With DFT-PBEsol, we obtain for In3AlPAs3 [No. 25] (at p = 1 GPa) a frequency of the lowest Γ-point optical mode (negative values denote imaginary frequencies) of 43.06 cm^-1.

Calculations on K2ScH5 [No. 123] (using the K2AlH5 cell parameters) with DFT-PBEsol yield a frequency of the lowest Γ-point optical mode (negative values denote imaginary frequencies) of -464.4 cm^-1, an ε∞ (isotropic average) of 3.428, a zero-frequency electronic refractive index (directional average) of 1.852 and an optical anisotropy Δn (ne − no) of 0.209.